First-principles data

| Crystal | Symmetry | Method | Volume of the conventional unit cell (13 atoms) [Å³] | Volume per atom [Å³] |
|---|---|---|---|---|
| Fe6ZrGe6 | P6/mmm | r²SCAN | 180.7 | 13.90 |